TiNb4 (space group Fmmm) | r2SCAN | density ρ 7.79 g/cm³